First-principles data

CeSBr3 [C2/m] was studied in r2SCAN+U, where its convex hull distance ΔE_hull equals 165 meV per atom, its density of states at the Fermi level equals 0.83 per eV per atom, its unrenormalized Sommerfeld coefficient γ_0 equals 9.80 mJ/(mol K²) and its D_calc equals 4.41 g/cc.